Calculated properties

La5As2O10(N3) in C2/m, #12, window: 630 1000; r2SCAN+rVV10; frequency of the strongest IR mode between 630 and 1000 cm⁻¹: 709 cm-1; band strength A of the most intense infrared absorption within 630–1000 cm⁻¹: 650 km/mol per formula unit; total IR intensity per unit volume between 630 and 1000 cm⁻¹: 2.15 km/mol per Å³; strength of the most intense infrared absorption line from 630 to 1000 cm⁻¹, normalised to the whole-spectrum total: 4 %; maximum zone-center phonon frequency without the nonanalytic correction: 2166 cm-1